Computed values

crystal	symmetry	theory	unit cell volume (20 atoms) [Å³]
Sr2Mg2Pt2Si3Ge	C2	OFR2	386.7